Computed values

PET-MAD-S 1.6 (machine-learned potential) gives Cu2S3Sn in Cm, monoclinic a cell volume of 240.0 Å³, a number of atoms in the cell of 12 and a volume per atom of 20.00 Å³.
r²SCAN+rVV10 predicts that AlCu4Sc in F-43m, cubic has a cell volume of 324.2 Å³, a number of formula units Z of 4 and a volume per atom of 13.51 Å³.
LDA gives BaCdW2O8 in I-4 a cell volume (24 atoms) of 330.5 Å³.
r²SCAN+D4 predicts that AsZn in Pbca, orthorhombic has a cell volume (16 atoms) of 306.6 Å³.